DFT (r2SCAN) gives InHf4C2S (#187) an energy of formation of -1.16 eV/atom.
DFT (r2SCAN) predicts that Ga3Fe2Mn4 (#164) has an electrons per atom (filled shells, Mn 3d) of 5.7, a band centre from the Fermi level (filled shells, Mn 3d) of -2.66 eV, an electrons per atom (filled shells, Fe 3d) of 6.8, a band centre from the Fermi level (filled shells, Fe 3d) of -2.39 eV, an electrons per atom (filled shells, Ga 4s) of 1.2 and a band centre from the Fermi level (filled shells, Ga 4s) of -7.41 eV.
DFT (PBEsol) gives ordered KTa0.5Nb0.5O3 (#123) (remark: without LO-TO splitting) a top optical phonon of 819 cm-1.
DFT (r2SCAN) predicts that SnZn2Rh4Fe (#123) has an energy of formation of -0.46 eV/atom.
r²SCAN with HSE06 band edges predicts that fluorine at the oxygen position in brannerite-type V2ZnO6 (#12) (Wyckoff position 4i (0.35, 0, 0.89)) has a transition level above valence band (+1/0) of 2.37 eV and a transition level below conduction band (+1/0) of 1.45 eV.
r²SCAN+U gives MnMgP2O7 (#5) a volume of 11.0 Å³/atom.
the RPA on a reaction (on r²SCAN's orbitals) predicts that FeCo7 (Fm-3m) has an energy given off on taking up solid S by the RPA of 0.93 eV per S atom.
DFT (r2SCAN) gives Pd4TiLa2Sb3 (#115) a mean Bader charge (La) of 1.56 e, a mean Bader charge (Ti) of 1.24 e, a mean Bader charge (Pd) of -0.91 e and a mean Bader charge (Sb) of -0.24 e.